{"formula": "Ce5Li5N12Si4", "sg": "#117", "xc": "HSE06 hybrid DFT", "theoretical band gap [eV]": 2.4}
{"formula": "K2AsHF6", "sg": "P1", "xc": "r2SCAN meta-GGA", "average K Bader charge [e]": 0.91, "average As Bader charge [e]": 2.06, "average H Bader charge [e]": 0.74, "average F Bader charge [e]": -0.77}
{"formula": "C10H12N2O3S", "sg": "#2", "xc": "r²SCAN+rVV10 shifted to the HSE06 gap", "index of refraction at 589 nm along a principal axis tilted 34° from b": 1.55, "RI at 589 nm (29° from the c axis)": 1.90, "refractive index n at 40° from [100] (λ = 589 nm)": 2.50}
{"formula": "Rb4HBr2Cl", "sg": "P2/m", "xc": "r²SCAN+rVV10", "b-axis hole effective mass [mₑ]": 3.5, "hole eff. mass (6° from [10−1]) [mₑ]": 46}
{"formula": "CN3Ta4", "sg": "#35", "xc": "rev-vdW-DF2", "remark": "doubtful: it includes the strain energy of another functional's geometry", "enthalpy of formation [eV atom⁻¹]": -1.1}
{"formula": "In3Ni2(11-20) slab", "sg": "#164", "case": "8.7 Å film", "xc": "r2SCAN meta-GGA", "workfunction [eV]": 4.4}
{"formula": "YHfCo2", "sg": "P4/mmm", "xc": "r²SCAN+SOC", "spin magnetization [T]": 0.23}
{"formula": "Br6MgPuRb", "sg": "#163", "xc": "r²SCAN+U", "magnetisation μ0M [T]": 0.17}
{"formula": "BiCsLi4RbSb", "sg": "#25", "case": "at 2 GPa", "xc": "DFT (PBEsol)", "minimum optical phonon frequency ω_min at the Γ point (imaginary modes negative) [cm^-1]": 42.99}
{"formula": "AuIn4Rh2", "sg": "#166", "xc": "r2SCAN meta-GGA", "free-carrier plasma energy without interband screening [eV]": 5.09, "unscreened plasma energy (minimum over polarisation directions) [eV]": 4.27, "lowest volume plasmon energy Ep [eV]": 12.09, "plasmonic quality factor −ε1/ε2 at 633 nm": 0.43, "absorptance averaged over the solar spectrum in the opaque limit [%]": 33, "visible light transmittance of a 10 nm film [%]": 27}
{"formula": "MgCdZn2Se4", "sg": "I-42m", "case": "Li on Cd's site", "xc": "r²SCAN+rVV10 with HSE06 band edges", "remark": "further charges may be stable", "photoluminescence linewidth at 300 K for recombination of a conduction-band electron with the defect in charge state 0 [eV]": 0.38}
{"formula": "hexagonal BN", "case": "B vacancy defect (v_B)", "xc": "HSE06 hybrid DFT", "remark": "v_B can rearrange into a lower defect", "acceptor level (0/−) above Ev [eV]": 1.60, "acceptor level (0/−) below Ec [eV]": 3.95, "double acceptor level (−/2−) above Ev [eV]": 3.88, "double acceptor level (−/2−) below Ec [eV]": 1.67}
{"formula": "Li4HI5", "sg": "Cm", "xc": "r²SCAN shifted to the HSE06 gap+SOC", "absorption threshold for vertical transitions at α = 1 μm⁻¹ [eV]": 3.86, "theoretical absorption onset energy minus bandgap [eV]": 0.16, "absorption threshold for vertical transitions at α = 10 μm⁻¹ [eV]": 4.21, "α at 589 nm (direct transitions only) [per μm]": 0.00, "η_max of an ideal 0.5 μm thick solar cell (direct transitions only) [%]": 0.2}
{"formula": "CaP2SrZn", "sg": "#36", "xc": "r2SCAN meta-GGA", "Sr phonon band center [cm^-1]": 111, "Ca phonon band center [cm^-1]": 196, "Zn phonon band center [cm^-1]": 134, "P phonon band center [cm^-1]": 239}
{"formula": "BiCaCl6Fr", "sg": "#149", "xc": "r²SCAN+rVV10", "mh* (ab plane) [mₑ]": 11, "mh* (∥ c) [mₑ]": 22}
{"formula": "AuS2Sc", "sg": "#166", "xc": "r2SCAN meta-GGA", "bulk modulus [GPa]": 71}